DFT results

MnTc3O8 in C222, (110) face / r2SCAN meta-GGA / E_surf: 1.08 J/m2
Zr2TiN in Immm, (010) face, d_slab = 4.1 Å / r2SCAN meta-GGA / E_surf: 1.86 J/m2
MnTiSiO5 in P-1, (210) face / r2SCAN+U / E_surf: 0.95 J/m2
SrSnTeO6 in P312, (2-1-12) surface, ending in O over O and SrSnTeO2 / r2SCAN meta-GGA / E_surf: 1.08 J/m2